Compound	Symmetry	System	Theory	Mean width of the phonons, as a share of their frequency, at 300 K by the Boltzmann equation in a learned potential [%]	Share of the lattice thermal conductivity that is tunnelling between modes at 300 K by the Boltzmann equation in a learned potential [%]	Share of the heat-carrying phonons' scattering that is by four-phonon collisions at 300 K by the Boltzmann equation in a learned potential [%]	Free path beyond which half of the heat is carried at 300 K by the Boltzmann equation in a learned potential [nm]
YNiBi	P63mc	temperature: 300	Boltzmann equation in PET-MAD, on a structure that the potential relaxed and DFT didn't	1.02	5.97	5.2	19.2